Simulation summary

formula & symmetry & functional & remark & result \\
\hline
HfPu3Tl3S8 & R-3m & r²SCAN+rVV10 & - & electron DOS mass mde 14 m_e; effective density of states in the conduction band at 300 K 1.4e+21 cm⁻³; energy of the next same-spin conduction band above the lowest conduction band 0.01 eV; effective mass of holes 4.3 m_e; mh* (DOS) 3.9 m_e; effective density of states in the valence band at 300 K 1.9e+20 cm⁻³ \\
MgIn(BO3)2 & R-3 & r2SCAN & - & O-site Vzz -4.47 ×10²¹ V/m²; EFG asymmetry (O) 0.81; magnitude of the O quadrupole coupling constant 2.77 MHz; frequency of the uppermost O NQR line 0.756 MHz \\
BaSrSeS & R3m & r²SCAN+rVV10 and r²SCAN & - & Fröhlich coupling constant α for electrons 1.92; polaron binding energy for electrons 56 meV; electron-polaron mass m_pol 0.63 m_e; Fröhlich polaron coupling constant for holes 2.52; hole polaron binding energy 74 meV; polaron mass for holes 1.4 m_e \\
ZnRu10Nb5B4 & P4/m & r2SCAN & metallic, and in good metals electrons carry most of the heat & B/G ratio 1.91; longitudinal sound velocity 6.83 km/s; shear-wave speed cs 3.79 km/s; Debye-averaged speed of sound 4.22 km/s; TD 535 K; glass limit of κ_lat 1.4 W/(m·K) \\